Calculated properties

With r²SCAN, we obtain for CoNi₅ (space group P-6m2, no. 187) a distance to the convex hull of 34 meV/atom, an E_coh of 4.64 eV atom⁻¹, a density of states at the Fermi energy of 1.21 per eV per atom, a Sommerfeld parameter γ from the bare DOS at EF of 17.16 mJ/(mol K²) and a density of 9.23 g/cc.
With PBEsol+DMFT, we obtain for RhFe₇ (space group Fm-3m, no. 225) a Sommerfeld coefficient of 189.52 mJ/(mol K²).
Calculations on Am₄CmN₅ (space group I4/m, no. 87) with r²SCAN yield a distance to the convex hull of 2 meV/atom, an E_coh of 5.04 eV atom⁻¹, a density of states at the Fermi energy of 0.82 per eV per atom, a Sommerfeld parameter γ from the bare DOS at EF of 2.32 ×10⁻⁴ k_B/K per atom, a density of 13.65 g/cc and a net magnetic moment of 31 μB per formula unit.
Calculations on Sc₅Ga₂Ge (space group I4/mcm, no. 140) with r²SCAN yield a distance to the convex hull of 40 meV/atom, an E_coh of 4.38 eV atom⁻¹, a density of states at the Fermi energy of 0.72 per eV per atom, a Sommerfeld parameter γ from the bare DOS at EF of 13.60 mJ/(mol K²) and a density of 4.44 g/cc.
Calculations on Sr₃Mn₂FeO₉ (space group P-3m1, no. 164) with r2SCAN+U yield a distance to the convex hull of 29 meV/atom, a density of states at the Fermi energy of 0.22 per eV per atom, a Sommerfeld parameter γ from the bare DOS at EF of 7.8 mJ/(mol K²) and a density of 5.54 g/cc.
Calculations on Sc₂Nb₄Zn₃C₃ (space group C2/c, no. 15) with r²SCAN yield a distance to the convex hull of 28 meV/atom, an E_coh of 5.64 eV atom⁻¹, a density of states at the Fermi energy of 0.47 per eV per atom, a Sommerfeld parameter γ from the bare DOS at EF of 13.2 mJ/(mol K²) and a density of 6.35 g/cc.
With r2SCAN+rVV10, we obtain for CH₅S (space group Cc, no. 9) a distance to the convex hull of 53 meV/atom, an E_coh of 3.38 eV atom⁻¹, a density of states at the Fermi energy of 0.03 per eV per atom, a Sommerfeld parameter γ from the bare DOS at EF of 0.56 mJ/(mol K²) and a density of 1.05 g/cc.
Calculations on La7Rh4Ir (space group Cm) with r²SCAN yield a distance to the convex hull of 24 meV/atom, an E_coh of 5.41 eV atom⁻¹, a density of states at the Fermi energy of 0.60 per eV per atom, a Sommerfeld parameter γ from the bare DOS at EF of 17.0 mJ/(mol K²), a density of 7.83 g/cc and a spin-orbit-corrected formation energy per atom of -0.701 eV atom⁻¹.
Calculations on SrIrP (space group P2₁3, no. 198) with r²SCAN yield a S_vib(50 K) of 12.6 J/(mol K), a S_vib(100 K) of 36.9 J/(mol K), a S_vib(200 K) of 75.0 J/(mol K), a S_vib(298 K) of 101.1 J/(mol K), a S_vib(600 K) of 151.2 J/(mol K) and a S_vib(1000 K) of 188.7 J/(mol K).
Calculations on Pd₂PtCu₅ (space group I4/mmm, no. 139) with r²SCAN yield a distance to the convex hull of 16 meV/atom, an E_coh of 4.29 eV atom⁻¹, a density of states at the Fermi energy of 0.25 per eV per atom, a Sommerfeld parameter γ from the bare DOS at EF of 4.64 mJ/(mol K²), a density of 11.69 g/cc and a spin-orbit-corrected formation energy per atom of -0.120 eV atom⁻¹.
Calculations on V₄Mo₂Cr₃ (space group P-3m1, no. 164) with r²SCAN yield a distance to the convex hull of 65 meV/atom, an E_coh of 4.49 eV atom⁻¹, a density of states at the Fermi energy of 0.75 per eV per atom, a Sommerfeld parameter γ from the bare DOS at EF of 16.02 mJ/(mol K²) and a density of 7.56 g/cc.
Calculations on InAlTe₃ (space group R3c, no. 161) with PET-OMAD-S (machine-learned potential) yield a lowest optical phonon frequency at Γ (imaginary shown as negative) of 39.43 cm⁻¹, a coefficient of linear expansion at room temperature averaged over the three principal axes of 13.40 ppm/K, a heat-capacity-weighted average of the mode Grüneisen parameters at room temperature of 1.476, a Cp at room temperature of 122.75 J/(mol K) and an entropy at 298.15 K of 217.40 J/(mol K).
With PET-OMAD-S (machine-learned potential), we obtain for Pb₂MgSe₃ (space group P-3m1, no. 164) an entropy at 298.15 K of 273.06 J/(mol K).
Calculations on Mg₄IrCu₃ (space group P4/mmm, no. 123) with r²SCAN yield a distance to the convex hull of 75 meV/atom, an E_coh of 3.36 eV atom⁻¹, a density of states at the Fermi energy of 0.37 per eV per atom, a Sommerfeld parameter γ from the bare DOS at EF of 6.96 mJ/(mol K²), a density of 6.63 g/cc and a spin-orbit-corrected formation energy per atom of -0.146 eV atom⁻¹.
Calculations on Sc₅SiO₅ (space group C2/m, no. 12) with r²SCAN yield a distance to the convex hull of 429 meV/atom, an E_coh of 6.24 eV atom⁻¹, a density of states at the Fermi energy of 0.18 per eV per atom, a Sommerfeld parameter γ from the bare DOS at EF of 4.6 mJ/(mol K²) and a density of 3.50 g/cc.
With r²SCAN, we obtain for EuTa₂O₆ (space group P4/mmm, no. 123) a distance to the convex hull of 22 meV/atom, an E_coh of 7.17 eV atom⁻¹, a density of states at the Fermi energy of 0.26 per eV per atom, a Sommerfeld parameter γ from the bare DOS at EF of 5.49 mJ/(mol K²), a density of 8.23 g/cc and a spin-orbit-corrected formation energy per atom of -3.261 eV atom⁻¹.